Computed values

Within r2SCAN, Suzuki phase Li6MgBr8 is found to have a max. polar LO freq. of 342 1/cm.

Within HSE06+D3(BJ), a phosphorus substitutional on selenium (site 3 of 3) in Hf2SnSSe5 in Cm (1 in 30) (remark: doubtful: it includes the strain energy of another functional's geometry) is found to have a substitution energy E_sub of 2.55 eV.

MgPd2 in I4/mmm was studied in r2SCAN, where its Pd 4d orbital occupancy per atom equals 9.6 and its palladium 4d band centre (filled states only, Fermi level at zero) equals -2.61 eV.

Within r2SCAN, Y2Ni2Al in Cmmm is found to have an unscreened free-carrier plasma energy ħω_p of 4.43 eV, a smallest principal value of unscreened ħω_p of 3.00 eV, a first (lowest) plasmon energy of 13.49 eV, a plasmonic quality factor −ε1/ε2 at 633 nm of 0.35, a solar absorptance of an opaque sample of 39 % and a T_vis of a 10 nm film of 27 %.